crystal  space group  case  theory  remark  specific surface energy [J/m²]  experimental value
Mg15AlSi15BAs24P8  P1  (-122) surface  r2SCAN  -  0.75  -
Fr2MgF4 (100) surface  I4/mmm  t_film = 6.3 Å  HSE06  -  0.31  -
marcasite iron disulfide (010) surface  Pnnm  spin polarization neglected  r2SCAN  -  1.39  -
RbLi2SbBr6 (10-10) surface  R-3  t_film = 7.9 Å  MACE-MPA-0 (machine-learned potential)  -  0.09  -
Ti3Mo3Al2 (10-10) surface  R32  t_film = 4.1 Å  EAM (force field)  -  1.44  -
Si15As11 (001) surface  P2/m  -  r2SCAN  -  0.31  -
Mg2GaSbN4 (110) surface  I-42m  -  r2SCAN  -  2.09  -
AgGa2Al3 (010) surface  C2/m  t_film = 4.3 Å  r2SCAN  -  0.85  -
Ca5Bi3O (10-12) surface  P6_3/mcm  -  r2SCAN  -  0.42  -
La4Ge7 (012) surface  C222_1  -  r2SCAN  -  0.71  -
lithium metaborate (10-2) surface  P2_1  -  r2SCAN  -  0.30  -
Bi5Nb3O15 (010) surface  Pnc2  outermost layer O, subsurface a half layer of O and O  r2SCAN+rVV10  -  1.15  -
LiThCu4 (041) surface  Cmmm  -  r2SCAN  -  1.30  -
W  Pm-3n  (111) surface, ending in half a plane of W over 3 W  r2SCAN  -  3.94  W (Im-3m): mean surface energy 2.8 J/m² (solid-vapor surface)
Ba2P7Cl (100) surface  P2_1/m  outermost layer Cl, subsurface Ba and 2 P  r2SCAN+rVV10  -  0.48  -
Y4Ni3Zn (101) surface  Pm  spin polarization neglected  r2SCAN  -  1.24  -
Sr5Ti5O13 (111) surface  P-1  -  r2SCAN  -  1.12  -
HoFe6Ga6  Immm  (001) surface  r2SCAN  -  1.69  -
chromium metaphosphate (10-1) surface  Cc  -  r2SCAN+U+rVV10  -  1.32  -
Co3Sn2 (02-21) surface  R-3m  -  r2SCAN  -  1.16  -
Cs8Hg7RuH8F48 (11-1) surface  P1  -  r2SCAN  perhaps lowered by a distortion  0.17  -
dihafnium nitride (210) surface  P4_2/mnm  -  r2SCAN  -  2.18  -
Ag4Cu (001) surface  Cmcm  t_film = 8.0 Å  PBEsol  -  1.17  -
HfSe (100) surface  I4_1md  t_film = 5.3 Å  PET-MAD-S 1.6+D3(BJ) (machine-learned potential)  -  1.71  -
Y5BS4  I4/m  (310) surface  r2SCAN  -  0.84  -
Ti3Ru4Si (12-38) surface  R-3m  -  r2SCAN  -  3.01  -
Zr2NbRh (110) surface  P4/mmm  t_film = 9.3 Å  HSE06  doubtful: it includes the strain energy of another functional's geometry  1.85  -
Fe4Co3PtNi2 (010) surface  Amm2  t_film = 7.2 Å  MACE-MPA-0 (machine-learned potential)  -  2.30  -
YTi4Mn2 (101) surface  I4/mmm  -  r2SCAN  -  1.61  -
Re6IrB3  P63mc  (11-20) surface  r2SCAN  -  3.27  -
m-lithium zirconate (11-1) surface  -  -  r2SCAN  -  1.12  -
LaMg2Ni2 (001) surface  C2/m  outermost layer Mg, subsurface Ni  r2SCAN  -  0.98  -